DFT results

Li5CrCl8 (Cmmm), neutral Li vacancy (site 2 of 2), 28-atom cell | r²SCAN | average nearest-neighbor outward relaxation at the defect site: 0.037 Å | maximum host-atom displacement Δr$_{max}$: 0.181 Å